compound & symmetry & method & remark & result \\
\hline
Na2H2SSe & #6 & SevenNet-l3i5 (machine-learned potential) & doubtful: it relaxed to a cell whose proportions differ from the given one's by over 8% & unit cell volume (Z = 1) 115.7 Å³; volume per atom 19.29 Å³ \\
FePO4 & I-4 & DFT (r2SCAN) & - & unit cell volume 199.4 Å³; number of formula units Z 2 \\
PuTe3 & #63 & r2SCAN+rVV10 & - & unit cell volume (16 atoms) 487.7 Å³ \\
RhCuTe4 & #10 & PET-OMat-S (machine-learned potential) & - & unit cell volume 153.4 Å³; number of formula units Z 1 \\
La3MoO6 & #2 & DFT (r2SCAN) & - & unit cell volume 342.8 Å³; number of formula units Z 2 \\
PtAu2Ag4 & #65 & DFT (PBEsol) & - & unit cell volume (14 atoms) 233.6 Å³ \\
Ca4MgAl2Si3O14 & #1 & DFT (r2SCAN) & - & unit cell volume (Z = 1) 302.4 Å³; volume per atom 12.60 Å³ \\
Bi2GeS4 & #166 & HSE06+D3 & - & unit cell volume (hexagonal axes) 485.5 Å³; number of atoms in the cell 21 \\
Ba3Co(CN)3 & #176 & DFT (r2SCAN) & - & unit cell volume 411.4 Å³; number of atoms in the cell 20 \\
Na2Cd3GeO6 & #12 & DFT (r2SCAN) & - & unit cell volume 285.4 Å³; number of formula units Z 2; volume per atom 11.89 Å³ \\
CuInSn2 & P-3m1 & DFT (PBEsol) & - & unit cell volume 92.27 Å³; number of formula units Z 1 \\
Cs4KHg3F12 & #229 & DFT (r2SCAN) & - & unit cell volume 796.4 Å³; number of formula units Z 2 \\
BeCd2 & #38 & DFT (LDA) & - & unit cell volume 205.8 Å³; number of atoms in the cell 12 \\
WAs14O24 & #1 & hybrid DFT (HSE06) & - & unit cell volume 758.2 Å³; number of atoms in the cell 39; volume per atom 19.44 Å³ \\
cobalt monoboride & #63 & DFT (PBEsol) & - & unit cell volume (Z = 4) 60.66 Å³; volume per atom 7.583 Å³ \\
Cd2BeSSe2 & #156 & PET-OMat-S (machine-learned potential) & - & unit cell volume (6 atoms) 145.7 Å³; volume per atom 24.29 Å³ \\
NiBBi & P-1 & r2SCAN+rVV10 & - & unit cell volume 1375 Å³; number of atoms in the cell 78 \\
Ti3Ru2CoAl3 & P-62m & optB88-vdW & - & unit cell volume (Z = 1) 132.1 Å³ \\
CsTa2(P3O10)(PO4)2 & P-1 & DFT (r2SCAN) & - & unit cell volume (52 atoms) 808.6 Å³ \\
ScPd7As2 & #139 & DFT (r2SCAN) & - & unit cell volume 326.0 Å³; number of formula units Z 2 \\
SnPb5O8 & #2 & rev-vdW-DF2 & - & unit cell volume (14 atoms) 254.6 Å³ \\
Rb2CdTiO4 & #82 & DFT (r2SCAN) & - & unit cell volume (16 atoms) 297.4 Å³; volume per atom 18.59 Å³ \\
Ti2CSi & Pmmn & DFT (r2SCAN) & - & unit cell volume (Z = 2) 105.8 Å³ \\
lithium fluoride & #139 & rev-vdW-DF2 & - & unit cell volume (Z = 4) 82.84 Å³ \\
PdCo2Pt3Ni2 & #99 & MACE-MPA-0 (machine-learned potential) & - & unit cell volume (8 atoms) 107.5 Å³ \\
YAl & #221 & DFT (r2SCAN) & - & unit cell volume (Z = 1) 46.72 Å³; volume per atom 23.36 Å³ \\
ZrNbIn & I4mm & DFT (PBEsol) & - & unit cell volume 120.8 Å³; number of formula units Z 2; volume per atom 20.14 Å³ \\
lithium gallium disulfide & #122 & r2SCAN+rVV10 & - & unit cell volume 315.2 Å³; number of atoms in the cell 16 \\
LiBiOSe & #129 & DFT (r2SCAN) & - & unit cell volume (8 atoms) 142.2 Å³ \\
Cd2ZnS2Te & #156 & DFT (r2SCAN) & - & unit cell volume 158.4 Å³; number of atoms in the cell 6 \\
ScInN2 & #8 & DFT (PBEsol) & - & unit cell volume 285.9 Å³; number of formula units Z 6 \\
PbZnGeS4 & #160 & DFT (LDA) & - & unit cell volume (hexagonal axes, 21 atoms) 462.9 Å³ \\